Simulation summary

Rb2YIO6 (R-3m); r²SCAN; hole mass (in the ab plane): 4.5 m_e
Co2(AsO4)(OH) (cobalt hydroxyarsenate) (Pnnm); r2SCAN+U; hole mass (along c): 1.4 m_e; hole mass (along b): 3.1 m_e
ZnScInTe3 (Cmcm); r2SCAN+rVV10; hole mass (along b): 0.33 m_e; hole mass (along a): 0.47 m_e; hole mass (along c): 0.97 m_e
C15H16N2O2 (P-1); r2SCAN+rVV10; hole mass (at 10° from [1−10]): 10 m_e; hole mass (at 16° from [11−1]): 29 m_e